nickel disilicide (NiSi2) (Fm-3m), substitutional Zn on the Ni site, 25% Zn-doped by PBE → cell length a 5.575 Å, mean dopant-site bond length (CN = 8) 2.508 Å, volumetric strain based on volume per atom 7.413 %
Zn6S5Se (P3m1), substitutional Cd on the Zn site (site 2 of 6), substitution level 1/18 by PBE → cell length a 3.897 Å, lattice parameter c 19.13 Å, mean dopant-site bond length (CN = 4) 2.530 Å, volumetric strain based on volume per atom 1.504 %